Calculated properties

Y3AgSnSe7 [P63] by r2SCAN meta-GGA -> mean Bader atomic volume of silver 19.4 Å³, mean Bader atomic volume of yttrium 15.9 Å³, mean Bader atomic volume of tin 18.4 Å³, mean Bader atomic volume of selenium 30.2 Å³
A15 Nb3Ir, (001) in-plane biaxial strain of +1% by HSE06 hybrid DFT -> N(E) within ~0.2 eV of EF 0.394 states/eV per atom, elastic strain energy 5.464 meV/atom, ⟨σ∥⟩ (tension positive) 5.125 GPa
Ge4SSeTe2 [#160] by HSE06 hybrid DFT -> computed band gap Eg 0.57 eV
Te30Sb28Se22Si20 glass by r2SCAN+rVV10 (remark: a learned potential made the glass) -> harmonic cV at 100 K 0.182 J/g·K, harmonic cV at 150 K 0.212 J/g·K, harmonic cV at 200 K 0.229 J/g·K, harmonic cV at 250 K 0.238 J/g·K, harmonic cV at 300 K 0.245 J/g·K, harmonic cV at 400 K 0.251 J/g·K
Al2Po3 [Imm2] by r2SCAN shifted to the HSE06 gap with spin–orbit coupling -> computed absorption edge offset above Eg 0.28 eV, absorption threshold for vertical transitions at α = 10 μm⁻¹ 1.85 eV, direct contribution to the absorption coefficient at 589 nm 18 per μm, ideal solar cell efficiency η (thickness L = 0.5 μm, direct absorption) 7.1 %
TiAgB [#164] by GAM -> computed band gap Eg 0.00 eV
4H-silicon carbide [#186], pair made of a substitutional Be impurity at the Si site and a substitutional N impurity at the C site by HSE06 hybrid DFT -> E_bind for p-type limit, EF = Ev (energy cost of separating the pair) 0.82 eV, E_bind for EF = Ev + Eg/2 (energy cost of separating the pair) 1.81 eV, E_bind for n-type limit, EF = Ec (energy cost of separating the pair) 1.81 eV, E_bind for neutral pair from neutral constituents (energy cost of separating the pair) 3.96 eV
Ga5AlP4Sb2 [#25] by SCAN+rVV10 -> computed minimum direct band gap 0.573 eV
Ag2SiTe3 [#14], (010) surface, 3.6 Å slab by WC -> surface electron affinity 3.80 eV
Ta10Ge6C [P-31m] by r2SCAN meta-GGA -> formation energy from the elements -0.46 eV per atom
Ca2Pd2GaAl [Ibam] by r2SCAN meta-GGA -> atomic volume 21.4 Å³ per atom
C12H10CoN2O6 [C2/c] by r2SCAN+rVV10 -> net magnetization 0.00 μ_B/atom
(H3O)(HF)3F [#2] by r2SCAN+rVV10 -> computed direct gap Eg^dir 8.39 eV
C12H40As2Mn3N8S8 [#2] by r2SCAN+rVV10 -> in-plane electron effective mass 0.95 m_e, m*_DOS (electrons) 2.6 m_e, NC (300 K) 1.1e+20 cm^-3, ΔE to next CB (same spin) 0.25 eV, hole DOS mass mdh 10 m_e, effective DOS Nv (T = 300 K) 8.2e+20 cm^-3
Pd2In2Al [#164] by r2SCAN meta-GGA -> plasma frequency 5.88 eV, root mean square (RMS) electron velocity on the Fermi surface 10.0 ×10⁵ m/s, λ × ρ0 15.0 ×10⁻¹⁶ Ω m², plasma frequency along the direction where it is lowest 5.11 eV, plasma frequency along the direction where it is highest 6.22 eV, ρλ along the most favorable axis 13.7 ×10⁻¹⁶ Ω m²
TaMoIrPt [#47] by r2SCAN meta-GGA -> NN Ir–Pt separation 2.78 Å, NN Ta–Mo separation 2.78 Å